DFT results

| crystal | symmetry | functional | unit cell volume [Å³] | number of atoms in the cell |
|---|---|---|---|---|
| magnesium silver phosphide (MgAgP) | #216 | PET-OMAD-S (machine-learned potential) | 220.8 | 12 |